Q: What does r2SCAN give for Hf3Au4Al2 (C2/m)?
A: The density of states at the Fermi level with spin-orbit coupling is 0.53 per eV per atom.

Q: What does r2SCAN give for Pt3Cu4Au (I4/mmm)?
A: The density of states at the Fermi level with spin-orbit coupling is 0.44 per eV per atom.

Q: What does r2SCAN give for Ti4InC2Sb (P-6m2)?
A: The density of states at the Fermi level with spin-orbit coupling is 0.37 per eV per atom.

Task: estimate the r2SCAN result for ZrMoSb4 (Cm).
Answer: density of states at the Fermi level with spin-orbit coupling 0.08 per eV per atom

Task: estimate the r2SCAN result for ThRuAl (Pnma).
Answer: density of states at the Fermi level with spin-orbit coupling 0.52 per eV per atom

Task: estimate the r2SCAN result for SrCa4Sn15 (P4/mmm).
Answer: density of states at the Fermi level with spin-orbit coupling 0.24 per eV per atom

Q: What does r2SCAN give for FePd4Au3 (P4/mmm)?
A: The density of states at the Fermi level with spin-orbit coupling is 0.33 per eV per atom.

Q: What does r2SCAN give for MgRhIr2B (P4/mmm)?
A: The density of states at the Fermi level with spin-orbit coupling is 0.40 per eV per atom and the SOC-corrected cohesive energy is 5.52 eV atom⁻¹.

Q: What does r2SCAN give for MgHf6In (P4/mmm)?
A: The density of states at the Fermi level with spin-orbit coupling is 0.89 per eV per atom.

Task: estimate the r2SCAN result for CoIr7 (Fm-3m).
Answer: density of states at the Fermi level with spin-orbit coupling 0.76 per eV per atom and SOC-corrected cohesive energy 6.18 eV atom⁻¹

Q: What does r2SCAN+rVV10 give for Y8GeAs3Te4 (R-3m)?
A: The density of states at the Fermi level with spin-orbit coupling is 0.34 per eV per atom.

Q: What does r2SCAN give for Ba6PdAu2 (P21/c)?
A: The density of states at the Fermi level with spin-orbit coupling is 0.84 per eV per atom.

Q: What does r2SCAN give for Zr3IrGa5 (P-62m)?
A: The density of states at the Fermi level with spin-orbit coupling is 0.33 per eV per atom.

Task: estimate the r2SCAN result for SrCa2Ir (Cmcm).
Answer: density of states at the Fermi level with spin-orbit coupling 0.57 per eV per atom

Task: estimate the r2SCAN result for ZrTiAgAu (P4mm).
Answer: density of states at the Fermi level with spin-orbit coupling 0.55 per eV per atom

Q: What does r2SCAN give for Sc2VAuN (P4/mmm)?
A: The density of states at the Fermi level with spin-orbit coupling is 0.41 per eV per atom.

Task: estimate the r2SCAN result for Ni2Pt5B4 (C2/m).
Answer: density of states at the Fermi level with spin-orbit coupling 0.33 per eV per atom and SOC-corrected cohesive energy 5.60 eV atom⁻¹

Q: What does r2SCAN give for HfSbS (C2/m)?
A: The density of states at the Fermi level with spin-orbit coupling is 0.30 per eV per atom.

Q: What does r2SCAN give for Ca2IrGe2 (C2/m)?
A: The density of states at the Fermi level with spin-orbit coupling is 0.35 per eV per atom.

Task: estimate the r2SCAN+rVV10 result for MgIn3Bi (P-1).
Answer: density of states at the Fermi level with spin-orbit coupling 0.38 per eV per atom

Q: What does r2SCAN give for V4W3Rh (Pmmm)?
A: The density of states at the Fermi level with spin-orbit coupling is 0.63 per eV per atom and the SOC-corrected cohesive energy is 5.99 eV atom⁻¹.

Task: estimate the r2SCAN result for LaIrPdGe2 (P4/nmm).
Answer: density of states at the Fermi level with spin-orbit coupling 0.38 per eV per atom

Task: estimate the r2SCAN result for Ba3Ga2Sn4 (C2/m).
Answer: density of states at the Fermi level with spin-orbit coupling 0.13 per eV per atom

Task: estimate the r2SCAN result for Ti6AuIn (Pm-3).
Answer: density of states at the Fermi level with spin-orbit coupling 0.94 per eV per atom

Task: estimate the r2SCAN+rVV10 result for La3TiSb5 (P63/mcm).
Answer: density of states at the Fermi level with spin-orbit coupling 0.30 per eV per atom

Task: estimate the r2SCAN result for Pb2NiUS5 (Cmc21).
Answer: density of states at the Fermi level with spin-orbit coupling 0.41 per eV per atom

Q: What does r2SCAN give for MgIn2Sn (P4mm)?
A: The density of states at the Fermi level with spin-orbit coupling is 0.43 per eV per atom.

Task: estimate the r2SCAN result for La3CuSn2 (Pnma).
Answer: density of states at the Fermi level with spin-orbit coupling 0.44 per eV per atom

Q: What does r2SCAN give for La8RhIr4 (R-3m)?
A: The density of states at the Fermi level with spin-orbit coupling is 0.73 per eV per atom and the SOC-corrected cohesive energy is 5.41 eV atom⁻¹.

Task: estimate the r2SCAN result for Pd3PtCu12 (P4/mmm).
Answer: density of states at the Fermi level with spin-orbit coupling 0.39 per eV per atom

Task: estimate the r2SCAN result for La3Ir4Ga2 (C2/m).
Answer: density of states at the Fermi level with spin-orbit coupling 0.60 per eV per atom

Task: estimate the r2SCAN+rVV10 result for SrAuBi (P63mc).
Answer: density of states at the Fermi level with spin-orbit coupling 0.03 per eV per atom